DFT results

When PtMn (P4/mmm) is calculated with HSE06, the unit-cell volume is 30.50 Å³, the number of formula units Z is 1 and the volume per atom is 15.25 Å³.

We ran HSE06 on rock-salt InP (Fm-3m) and found that its unit cell volume (8 atoms) is 164.1 Å³.

We ran r2SCAN on Ti6Ge2Si (#189) and found that its unit-cell volume is 144.4 Å³, its number of formula units Z is 1 and its volume per atom is 16.05 Å³.

We ran PET-OMAD-S (machine-learned potential) on Rb3AgBr4 (Pm-3m) and found that its unit-cell volume is 282.8 Å³ and its number of formula units Z is 1.

We ran PBEsol on D019 Ti3Sn (P63/mmc) and found that its cell volume V (8 atoms) is 138.7 Å³.

We ran r2SCAN on BaZnCuSi (#160) and found that its unit-cell volume (hexagonal axes) is 267.0 Å³ and its number of atoms in the cell is 12.

When Sn3SiO8 (#156) is calculated with HSE06, the cell volume is 300.3 Å³ and the number of formula units Z is 1.

We ran r2SCAN+rVV10 on Cu2GaS3 (Cc) and found that its cell volume V (24 atoms) is 431.3 Å³.

We ran LDA on V7Ru (I4/mmm) and found that its volume of the conventional unit cell is 200.8 Å³ and its number of formula units Z is 2.

We ran HSE06 on TlSbS2 (C2/c) and found that its volume of the unit cell is 481.8 Å³ and its number of formula units Z is 4.

When CdZn3STe3 (#38) is calculated with Stillinger-Weber (force field), the volume of the unit cell is 438.3 Å³ and the number of formula units Z is 2.

We ran SevenNet-l3i5 (machine-learned potential) on zinc blende SiGe and found that its unit cell volume is 174.9 Å³ and its number of formula units Z is 4.